With rev-vdW-DF2, we obtain for orthorhombic lithium aluminum bromide (LiAlBr4) in #63 a calculated density of 3.55 g/cm3.